DFT (PBEsol) run on Co3Ni7 in Amm2, +2% axial strain in the [100] direction finished: calculated band gap = 0.00 eV
hybrid DFT (HSE06) run on LuZrF7 in P21 finished: calculated band gap = 8.38 eV
hybrid DFT (HSE06) run on Au2TeS in Cm finished: calculated band gap = 0.00 eV
r2SCAN+SOC run on Sr4CoAu in P4/mmm finished: calculated band gap = 0.00 eV
hybrid DFT (HSE06) run on GaAl3N2Sb2 in Cmm2 finished: calculated band gap = 0.00 eV
HSE06@PBE run on BaPbZr2O6 in Amm2 finished: calculated band gap = 5.13 eV
hybrid DFT (HSE06) run on La3Tl3S3TeSe2 in Cm finished: calculated band gap = 2.40 eV
TASK run on wolframite-type indium tantalate finished: calculated band gap = 4.99 eV
hybrid DFT (HSE06) run on TaMoRuIr5 in Pmm2 finished: calculated band gap = 0.00 eV
hybrid DFT (HSE06) run on Ta5NbN6 in I4/mmm finished: calculated band gap = 0.00 eV
hybrid DFT (HSE06) run on CsRbNiH4 in I-4m2, on the lattice of CsRbPdH4 finished: calculated band gap = 2.73 eV
DFT (PBEsol) run on HfOSe in P4/nmm, -2.25% equibiaxial strain in (110), other strain components zero finished: calculated band gap = 0.46 eV
hybrid DFT (HSE06) run on Pb3C2Ge in Imm2 finished: calculated band gap = 0.00 eV
hybrid DFT (HSE06) run on ordered Sr2MgW0.2Mo0.8O6 in P-1 finished: calculated band gap = 3.59 eV
hybrid DFT (HSE06) run on Zn2SiO4 (zinc silicate) in Cmmm finished: calculated band gap = 3.78 eV; vs expt.: Zn2SiO4 (willemite, R-3): band gap 5.4 eV
hybrid DFT (HSE06) run on Rb2HfI4Br2 in I4/mmm finished: calculated band gap = 3.06 eV